| Formula | Symmetry | Case | Method | Result |
|---|---|---|---|---|
| Ge1 Pd5 Ru1 Si2 | Amm2, No. 38 | neutral antisite Ge on the Pd sublattice (Ge(Pd)) (site 3 of 3), 36-atom supercell | DFT (PBEsol) | N(E) within ~0.4 eV of EF 0.371 states/eV per atom |
| Al1 B2 Mo1 Ni1 | C2/m, No. 12 | - | r2SCAN meta-GGA | N(E) within ~0.4 eV of EF 0.337 states/eV per atom |
| CV2 | Pbcn | -1% uniaxial strain along [100] | DFT (PBEsol) | N(E) within ~0.4 eV of EF 0.668 states/eV per atom; energy difference ΔE with respect to the unstrained lattice 1.313 meV atom⁻¹; uniaxial stress (+ tensile, − compressive) -3.392 GPa |
| C3 Si4 Sn3 | P1, No. 1 | neutral C monovacancy (V(C)) (site 3 of 3), 30-atom supercell | DFT (PBEsol) | N(E) within ~0.4 eV of EF 0.200 states/eV per atom |
| O1 S1 Sn1 | P21212, No. 18 | - | HSE06 hybrid DFT | N(E) within ~0.4 eV of EF 0.040 states/eV per atom |
| Cu2 Se3 Sn1 Te1 Zn1 | Cm, No. 8 | Zn-site In (In(Zn)), 1 out of 4 | HSE06 hybrid DFT | N(E) within ~0.4 eV of EF 0.154 states/eV per atom |
| Al1 Au6 Ba2 Tl5 | Pm, No. 6 | - | HSE06 hybrid DFT | N(E) within ~0.4 eV of EF 0.333 states/eV per atom |
| Ti1 V4 W1 | F-43m, No. 216 | W-site Nb (Nb(W)), 1 out of 4 | MGGAC | N(E) within ~0.4 eV of EF 1.478 states/eV per atom |
| Co3 Fe1 Ni3 | P63/m, No. 176 | biaxially strained by -3.6% in the (0001) plane, cell otherwise fixed | rVV10 | N(E) within ~0.4 eV of EF 0.820 states/eV per atom; DOS spin polarization near EF -32.24 %; maximum spin magnetic moment on a single atom 2.499 μ_B |
| C1 In1 Sc2 | R-3m, No. 166 | In-site Sn (Sn(In)), 1 out of 7 | DFT (PBEsol) | N(E) within ~0.4 eV of EF 0.535 states/eV per atom |
| Y3ZrAs4 | Cmmm | Bi substituting for As (next to 4 Y and 2 Zr), 1 in 16 | HISS | N(E) within ~0.4 eV of EF 0.204 states/eV per atom |
| Ni5 Pd5 Ta2 | Pmmm, No. 47 | - | LDA (VWN) | N(E) within ~0.4 eV of EF 0.782 states/eV per atom |